Crystal & Space group & Functional & Result \\
\hline
tetragonal Mn6NiPt & P4/mmm & DFT (r2SCAN) & D(E_F) with spin-orbit interaction 0.42 per eV per atom; cohesive energy including spin-orbit coupling 3.93 eV atom⁻¹ \\
La5Sn2OSe & P4/mmm & r2SCAN+rVV10 & D(E_F) with spin-orbit interaction 0.60 per eV per atom \\
monoclinic NiRu3Sb8 & P2/m & DFT (r2SCAN) & D(E_F) with spin-orbit interaction 0.28 per eV per atom \\
monoclinic HfZrTiPd4As4 & Pm & DFT (r2SCAN) & D(E_F) with spin-orbit interaction 0.14 per eV per atom \\